DFT results

When Nb3Si2 [P4/mbm] (at 5 GPa) is calculated with PBEsol, the volume per atom is 15.2 Å^3/atom.

When RhNi6Mo2 [No. 12] is calculated with r2SCAN, the reflectivity (450 nm) is 69 %, the reflectivity (550 nm) is 69 %, the reflectivity (633 nm) is 68 % and the reflectivity (650 nm) is 68 %.

We ran HSE06+SOC on electrons in PtSiS [Pca21] and found that its thermoelectric power at 300 K and a carrier density of 1e+18 cm⁻³ is -413 uV/K, its thermoelectric power at 300 K and a carrier density of 1e+19 cm⁻³ is -229 uV/K, its thermoelectric power at 300 K and a carrier density of 1e+20 cm⁻³ is -96 uV/K and its thermoelectric power at 300 K and a carrier density of 1e+21 cm⁻³ is -33 uV/K.

We ran r2SCAN on La3Ni4Cu2 [C2/m] and found that its closest Ni–Cu contact distance is 2.43 Å and its closest La–Ni contact distance is 2.68 Å.

We ran r²SCAN+rVV10 on amorphous Ge18Se48Te34 (remark: a learned potential made the glass; this method failed its lab check; its conductivities tend to be low) and found that its diffuson thermal conductivity (Allen-Feldman) at 300 K is 0.123 W/m-K and its thermal diffusivity at 300 K is 0.103 mm²/s.

We ran r²SCAN+U on RuNiAgF6 [No. 163] and found that its local magnetic moment on Ni is 1.75 μ_B, its local magnetic moment on Ru is 0.66 μ_B and its local magnetic moment on F is 0.04 μ_B.

When β-YF3-type ytterbium trifluoride (temperature: 300 K) is calculated with r2SCAN, the lattice thermal conductivity (kL) is 4.3 W/m-K, the lattice thermal conductivity κ_pure of isotopically pure material is 4.3 W/m-K, the κ_lat (grain size 100 nm) is 3.4 W/m-K, the thermal diffusivity of the lattice is 1.4 mm²/s, the volumetric specific heat at constant volume is 3.03 MJ/(m³ K) and the anharmonic phonon line width in % of frequency (heat-capacity-weighted average) is 3.2.

We ran r2SCAN on Zn6AgPd5 [No. 65] and found that its product of resistivity and electron mean free path along the least favourable axis is 15.5 ×10⁻¹⁶ Ω m².